Calculated properties

Formula; Space group; Case; Theory; Remark; Result
orthorhombic BaSbO2Cl; #63; v_O defect; hybrid DFT (HSE06); -; "transition level (0/+2) above Ev 1.63 eV; transition level (0/+2) below Ec 2.35 eV; acceptor ionization energy (-1/0) 3.40 eV; acceptor level (-1/0) below Ec 0.58 eV; double acceptor level (-2/-1) above Ev 3.81 eV; double acceptor level (-2/-1) below Ec 0.17 eV"
monoclinic Ag2In2SeS3; #5; H_i defect; hybrid DFT (HSE06); -; "donor level (0/+1) above Ev 1.33 eV; donor ionization energy (0/+1) 0.02 eV"
AlN; -; Sc_Al–Sc_Al; PBE0; -; acceptor ionization energy (-1/0) 5.61 eV
CaZrGeO5; P-1; O vacancy, site 2i at 0.07 0.66 0.87; DD-RSH-CAM; further charges may be stable; "transition level (0/+2) above Ev 4.07 eV; transition level (0/+2) below Ec 3.26 eV"
orthorhombic La2NBr2F; #72; v_Br defect; DD-RSH-CAM; -; "donor level (0/+1) above Ev 3.69 eV; donor ionization energy (0/+1) 0.86 eV; acceptor ionization energy (-1/0) 4.39 eV; acceptor level (-1/0) below Ec 0.17 eV"
Hf3O3N2; Cm; interstitial H; r2SCAN with HSE06 band edges; further charges may be stable; "transition level (-1/+1) above Ev 2.72 eV; transition level (-1/+1) below Ec 1.83 eV"
tetragonal AgCd2InS4; #121; Li_Cd defect; hybrid DFT (HSE06); -; "acceptor ionization energy (-1/0) 0.10 eV; acceptor level (-1/0) below Ec 1.66 eV"
monoclinic Mg6SeS5; #12; Al_Mg defect, crystallographic position 8j, x/a = 0.24, y/b = 0.33, z/c = 0.75; r2SCAN with HSE06 band edges; -; "donor level (0/+1) above Ev 3.26 eV; donor ionization energy (0/+1) 0.28 eV; acceptor ionization energy (-1/0) 3.38 eV; acceptor level (-1/0) below Ec 0.16 eV"
A-La2O3; -; Ge_La–Zr_La; DFT (r2SCAN); the host may rearrange around Ge_La–Zr_La(+3); triple donor level (+2/+3) above Ev -0.24 eV
orthorhombic MgPdPt2O6; #65; F_O defect, crystallographic position 4j, x/a = 0, y/b = 0.15, z/c = 0.5; r2SCAN with HSE06 band edges; further charges may be stable; "donor level (0/+1) above Ev 1.37 eV; donor ionization energy (0/+1) 0.80 eV"
wurtzite GaN; P63mc; Al on Ga's site next to C on Ga's site; DFT (r2SCAN); -; double donor level (+1/+2) above Ev -0.24 eV
HfZrO4; #7; Y_Hf–v_O, ordered alloy; DFT (r2SCAN); -; "donor level (0/+1) above Ev 3.06 eV; acceptor ionization energy (-1/0) 3.55 eV; transition level (-3/-1) above Ev 4.47 eV"
zircon-type HfSiO4; -; Nb_Hf defect; hybrid DFT (HSE06); -; "donor level (0/+1) above Ev 3.60 eV; donor ionization energy (0/+1) 3.63 eV; acceptor ionization energy (-1/0) 5.32 eV; acceptor level (-1/0) below Ec 1.91 eV"
La3CuGeSe7; P63; Cu vacancy; hybrid DFT (HSE06); further charges may be stable; "donor level (0/+1) above Ev 0.12 eV; donor ionization energy (0/+1) 2.03 eV; acceptor ionization energy (-1/0) 0.17 eV; acceptor level (-1/0) below Ec 1.97 eV"
monoclinic AgZnPO4; #14; Mn_Zn defect; r2SCAN with HSE06 band edges; further charges may be stable; "donor level (0/+1) above Ev 0.96 eV; donor ionization energy (0/+1) 2.64 eV"
orthorhombic Li2(OH)I; #62; v_O defect; DD-RSH-CAM; further charges may be stable; "transition level (0/+2) above Ev 2.41 eV; transition level (0/+2) below Ec 4.92 eV"
Li5NbO5; C2/m; Li vacancy, site 2a at 0 0 0; r2SCAN with HSE06 band edges; -; "acceptor ionization energy (-1/0) 1.32 eV; acceptor level (-1/0) below Ec 3.30 eV"
monoclinic CaTe2O5; #14; F_O defect, reduced coordinates (0.48, 0.61, 0.09), position 4e; hybrid DFT (HSE06); -; "transition level (-1/+1) above Ev 3.10 eV; transition level (-1/+1) below Ec 1.61 eV"
tetragonal AgCd2GaSe4; #121; Tm_Cd defect; hybrid DFT (HSE06); 4f levels left out; "donor level (0/+1) above Ev 1.43 eV; donor ionization energy (0/+1) 0.01 eV"
monoclinic K3BAs2; #15; Fe_K defect, at (0.2, 0.45, 0.98), Wyckoff 8f; r2SCAN+rVV10 with HSE06 band edges; -; "donor level (0/+1) above Ev 0.41 eV; donor ionization energy (0/+1) 1.69 eV; acceptor ionization energy (-1/0) 1.81 eV; acceptor level (-1/0) below Ec 0.29 eV"
glassy SiO2; -; P_O defect, arithmetic mean over sites; DFT (r2SCAN); "the same calculation in HSE06 failed its lab check; a learned potential made the glass"; "donor level (0/+1) above Ev 1.66 eV; acceptor ionization energy (-1/0) 4.02 eV"
H-LaBO3; #11; Tm_La defect; r2SCAN with HSE06 band edges; "further charges may be stable; 4f levels left out"; "donor level (0/+1) above Ev 0.86 eV; donor ionization energy (0/+1) 5.40 eV; transition level (-2/0) above Ev 5.58 eV; transition level (-2/0) below Ec 0.68 eV"
clinopyroxene CaZnGe2O6; C2/c; Eu on Ca's site; hybrid DFT (HSE06); -; "donor level (0/+1) above Ev 3.22 eV; donor ionization energy (0/+1) 1.28 eV"
monoclinic CaAl2SiO6; #9; Al_Si defect; hybrid DFT (HSE06); further charges may be stable; "acceptor ionization energy (-1/0) 0.98 eV; acceptor level (-1/0) below Ec 5.66 eV"